vdW-DF3-opt1 run on Li2ClI (I-42d, tetragonal) finished: unit cell volume = 405.4 Å³, number of atoms in the cell = 16, volume per atom = 25.34 Å³
PBEsol run on Ba4InSnSb2O12 (R-3m) finished: unit cell volume (hexagonal axes, 60 atoms) = 862.2 Å³